According to r2SCAN, orthorhombic Cu1 Sn1 (Cmcm) has a Fermi-level density of states g(E_F) in the presence of SOC of 0.31 per eV per atom.